Computed values

A neutral missing Ta atom in BiTa3O9 in P21/m, #11 (tantalum-rich environment, lattice site 4f at (x, y, z) = (0.47, 0.01, 0.7)) was studied in r2SCAN meta-GGA, where its E_form equals 14.53 eV.
Within r2SCAN meta-GGA, the neutral vacancy in bcc Ta (Ta-rich limit) is found to have an E_form of 3.12 eV. Experimentally, Ta (bcc, Im-3m) has a vacancy formation energy of 2.95 eV.
A neutral H interstitial in AlB2-type BaGa2 in P6/mmm (24-atom cell, Ba-rich) was studied in PET-MAD-S 1.6 (machine-learned potential), where its E_form equals -0.25 eV.
Within r2SCAN meta-GGA, a neutral Nb-on-Ta antisite (site 1 of 2) in HfTa2Nb5N8 in P1, #1 (supercell size: 32 atoms, reference: pure elements) is found to have an E_form of -0.22 eV.